La2URu3 in P6_3/mmc by GGA-PBEsol → calculated band gap 0.0 eV
Fe4N3 in R-3m by r²SCAN → density 5.85 g/cc, ΔE vs. competing phases 132 meV atom⁻¹, E_coh per atom 4.72 eV/atom, density of states at the Fermi energy 0.35 per eV per atom
Ni8O9 in C2/m by r2SCAN+U → calculated band gap 0.0 eV
MnSiF7 in P2_1 by r2SCAN+U+rVV10 → calculated band gap 2.6 eV
Hf2TiNbN4 in I-4m2 by GGA-PBE → DOS within ~0.2 eV of EF 0.434 states/eV per atom
CrAu3(111) surface in Pm-3m, 7.0 Å thick layer by GGA-PBEsol → net magnetic moment μ 1.1 μB/atom
VSi3C4 in P3m1, neutral Si vacancy (site 2 of 3), 32-atom cell, from the pure elements by GGA-PBE → formation energy E_f 5.8 eV
beta-cristobalite-type GeO2 in I-42d by PET-OMAD-S (machine-learned potential) → bulk elastic modulus 26 GPa [expt.: GeO2 (amorphous): bulk modulus 23.9 GPa]
SrCa2CrO5 in I4/mcm by GGA-PBE → maximum on-site magnetic moment 1.36 μB, saturation magnetisation μ_0M_s 0.00 T, energy gain of the FM state over the most stable alternative spin configuration -1 meV per magnetic atom
SnAl2C2 in P-3m1 by LAK → E_form 0.4 eV/atom
Heusler Cu2HfAl by r²SCAN → E_form -0.4 eV/atom
Ba2LaAuO6 in C2/m by r²SCAN → calculated band gap 2.2 eV